r2SCAN gives MgCa₈ in I4/mmm, No. 139 an elastic stiffness constant C11 of 37.4 GPa, an elastic stiffness constant C12 of 2.2 GPa, an elastic stiffness constant C13 of 16.8 GPa, an elastic stiffness constant C33 of 22.8 GPa, an elastic stiffness constant C44 of 19.4 GPa and an elastic stiffness constant C66 of 4.4 GPa.

r2SCAN gives ordered In₀.₅Al₀.₅N in Pna2₁, No. 33 an electron effective mass of 0.23 m_0.

PET-OMat-S (machine-learned potential) gives antiperovskite CuCo₃N a ΔHf of 0.02 eV/atom.

r2SCAN+rVV10 predicts that V₃N₂ in R-3c, No. 167 has a total magnetic moment per atom of 0.00 Bohr magnetons per atom.

HSE06 + SOC predicts that Ca₄AsNSe in I4mm, No. 107 has an undoped thermopower at 900 K with ∇T along a of -351 μV/K.

r2SCAN+rVV10 gives InCaNaBr₆ in P-31c, No. 163 an average volume of sodium atoms by Bader partitioning of 9.9 Å^3, an average volume of calcium atoms by Bader partitioning of 13.6 Å^3, an average volume of indium atoms by Bader partitioning of 15.1 Å^3 and an average volume of bromine atoms by Bader partitioning of 39.4 Å^3.

r2SCAN predicts that CoZnSr₂O₂S₂ in P3m1, No. 156 has a largest magnetic moment from the spin density integrated over an atomic sphere of 2.20 Bohr magnetons.

r2SCAN predicts that ZnGa2SnP4 in I-42m (temperature: 500) has a lattice contribution to the c-axis thermal conductivity at 500 K from Boltzmann transport theory at the r2SCAN level of 26.06 W m⁻¹ K⁻¹.

r2SCAN gives Zr₂Sc₉Y in P4/mmm, No. 123 a volume per atom of 25.4 Å³/atom.

r2SCAN gives MgSi in P-1 an electronic DOS at the Fermi energy of 0.24 per eV per atom.

r2SCAN predicts that a neutral vacancy on the carbon sublattice in Ta₄C₃N in Pm-3m, No. 221 (C-rich) has a ΔEf of 0.37 eV.

r2SCAN+rVV10 predicts that YBr₂Cl in C2/m, No. 12 has an energy above the hull (EAH) of 13 meV per atom, a cohesive energy of 4.46 eV/atom and a crystal density of 3.54 g cm⁻³.

r2SCAN shifted to the HSE06 gap predicts that Cs2H2P2O7 in C2/c has a direct absorption onset at α = 1 μm⁻¹ of 8.10 eV, a calculated onset energy in excess of the band gap Eg of 1.04 eV, a direct absorption onset at α = 10 μm⁻¹ of 8.76 eV, a direct absorption coefficient at 589 nm of 0.00 per μm and a η_max of an ideal 0.5 μm thick solar cell (direct transitions only) of 0.0 %.

HSE06 predicts that Na2Cu(SO4)2·2H2O in P21/c has a maximum absolute site-projected moment within Cu spheres of 0.80 Bohr magnetons.

r2SCAN predicts that Ga₂AgCu₂Sc in P-3m1, No. 164 has a Sc-site Vzz of -1.83 ×10²¹ V/m², an electric field gradient asymmetry η at the scandium nucleus of 0.00, an absolute value of eQV_zz/h at the scandium nucleus of 9.75 MHz, a Sc NQR frequency ν_NQR (highest line) of 2.09 MHz, a Cu-site Vzz of 2.67 ×10²¹ V/m² and an electric field gradient asymmetry η at the copper nucleus of 0.00.

r2SCAN with HSE06 band edges predicts that oxygen-site nitrogen in In₃PO₄ in P6₃, No. 173 (Wyckoff position 2b at (1/3, 2/3, 0.19)) has an unpaired electron count at charge 0 of 1 and an unpaired electron count at charge -1 of 0.00.